Simulation summary

DFT (r2SCAN) run on (121) perovskite lanthanum vanadium trioxide surface [#62] finished: r²SCAN adsorption energy of H = -0.29 eV, DFT-r2SCAN CH3 adsorption energy = 0.45 eV, E_ads(H) − E_ads(CH3) (r²SCAN) = -0.74 eV
DFT (r2SCAN) run on (001) IrZn2 surface [#139], slab: large finished: r²SCAN adsorption energy of H = -0.02 eV